Calculated properties

Cr3NiRh12 (P4/mmm) by r2SCAN → ΔE<sub>hull</sub> 7 meV/atom, cohesive energy 5.13 eV per atom, DOS at the Fermi level 0.93 per eV per atom, unenhanced Sommerfeld coefficient γ 35.2 mJ/(mol K²), mass density 11.19 g/cm³
Y<sub>3</sub>AsS<sub>2</sub> (Immm, orthorhombic) by r2SCAN → ΔE<sub>hull</sub> 0.0 meV/atom, cohesive energy 5.66 eV per atom, DOS at the Fermi level 0.38 per eV per atom, unenhanced Sommerfeld coefficient γ 5.34 mJ/(mol K²), mass density 5.03 g/cm³
Zr4SnTe5 (C2/m) by r2SCAN+rVV10 → ΔE<sub>hull</sub> 99 meV/atom, cohesive energy 4.89 eV per atom, DOS at the Fermi level 0.43 per eV per atom, unenhanced Sommerfeld coefficient γ 10.1 mJ/(mol K²), mass density 6.47 g/cm³, ΔH<sub>f</sub> (incl. SOC) -0.899 eV per atom
Zn<sub>6</sub>Ag<sub>2</sub>Mg (Immm, orthorhombic) by r2SCAN → ΔE<sub>hull</sub> 64 meV/atom, cohesive energy 1.83 eV per atom, DOS at the Fermi level 0.27 per eV per atom, unenhanced Sommerfeld coefficient γ 5.76 mJ/(mol K²), mass density 7.33 g/cm³
Ga<sub>4</sub>Rh<sub>2</sub>LaSr (Amm2, orthorhombic) by r2SCAN → ΔE<sub>hull</sub> 61 meV/atom, cohesive energy 4.22 eV per atom, DOS at the Fermi level 0.46 per eV per atom, unenhanced Sommerfeld coefficient γ 8.64 mJ/(mol K²), mass density 7.19 g/cm³
Sc<sub>8</sub>PTe<sub>3</sub>S<sub>3</sub> (R-3m, rhombohedral) by r2SCAN → ΔE<sub>hull</sub> 76 meV/atom, cohesive energy 4.99 eV per atom, DOS at the Fermi level 0.37 per eV per atom, unenhanced Sommerfeld coefficient γ 13.2 mJ/(mol K²), mass density 4.36 g/cm³, ΔH<sub>f</sub> (incl. SOC) -1.572 eV per atom
Mo<sub>3</sub>Ti<sub>4</sub> (Cm, monoclinic) by r2SCAN → ΔE<sub>hull</sub> 31 meV/atom, cohesive energy 5.16 eV per atom, DOS at the Fermi level 1.08 per eV per atom, unenhanced Sommerfeld coefficient γ 17.85 mJ/(mol K²), mass density 7.04 g/cm³
La3Fe4Si4 (I-43m) by r2SCAN → ΔE<sub>hull</sub> 109 meV/atom, cohesive energy 4.90 eV per atom, DOS at the Fermi level 0.93 per eV per atom, unenhanced Sommerfeld coefficient γ 24.1 mJ/(mol K²), mass density 6.01 g/cm³
GaPt<sub>5</sub>Zr (P4/mmm, tetragonal) by r2SCAN → ΔE<sub>hull</sub> 0.0 meV/atom, cohesive energy 6.19 eV per atom, DOS at the Fermi level 0.27 per eV per atom, unenhanced Sommerfeld coefficient γ 4.48 mJ/(mol K²), mass density 16.48 g/cm³, ΔH<sub>f</sub> (incl. SOC) -0.871 eV per atom
Ni<sub>2</sub>AgCl<sub>6</sub> (P-31m, trigonal) by r2SCAN+U → ΔE<sub>hull</sub> 57 meV/atom, DOS at the Fermi level 0.39 per eV per atom, unenhanced Sommerfeld coefficient γ 8.37 mJ/(mol K²), mass density 3.93 g/cm³
Au<sub>6</sub>Pd<sub>2</sub>Nb (C2/m, monoclinic) by r2SCAN → ΔE<sub>hull</sub> 49 meV/atom, cohesive energy 4.04 eV per atom, DOS at the Fermi level 0.61 per eV per atom, unenhanced Sommerfeld coefficient γ 12.96 mJ/(mol K²), mass density 16.25 g/cm³, ΔH<sub>f</sub> (incl. SOC) -0.145 eV per atom
Fe<sub>2</sub>Sc<sub>2</sub>C<sub>3</sub> (C2/m, monoclinic) by r2SCAN → ΔE<sub>hull</sub> 106 meV/atom, cohesive energy 6.02 eV per atom, DOS at the Fermi level 0.33 per eV per atom, unenhanced Sommerfeld coefficient γ 5.53 mJ/(mol K²), mass density 4.88 g/cm³
TaTiLaGe<sub>2</sub> (I-4m2, tetragonal) by r2SCAN → ΔE<sub>hull</sub> 68 meV/atom, cohesive energy 5.52 eV per atom, DOS at the Fermi level 0.63 per eV per atom, unenhanced Sommerfeld coefficient γ 7.45 mJ/(mol K²), mass density 8.24 g/cm³, ΔH<sub>f</sub> (incl. SOC) -0.655 eV per atom
IrNi<sub>3</sub>B<sub>2</sub> (C2/m, monoclinic) by r2SCAN → ΔE<sub>hull</sub> 48 meV/atom, cohesive energy 5.80 eV per atom, DOS at the Fermi level 0.40 per eV per atom, unenhanced Sommerfeld coefficient γ 5.64 mJ/(mol K²), mass density 10.7 g/cm³, ΔH<sub>f</sub> (incl. SOC) -0.212 eV per atom
Rh<sub>2</sub>RuSc<sub>3</sub>Si<sub>3</sub> (Amm2, orthorhombic) by r2SCAN → ΔE<sub>hull</sub> 29 meV/atom, cohesive energy 5.88 eV per atom, DOS at the Fermi level 0.36 per eV per atom, unenhanced Sommerfeld coefficient γ 7.56 mJ/(mol K²), mass density 6.22 g/cm³
CaY5Se6 (C2/m) by r2SCAN → ΔE<sub>hull</sub> 10 meV/atom, cohesive energy 5.21 eV per atom, DOS at the Fermi level 0.42 per eV per atom, unenhanced Sommerfeld coefficient γ 12.0 mJ/(mol K²), mass density 5.50 g/cm³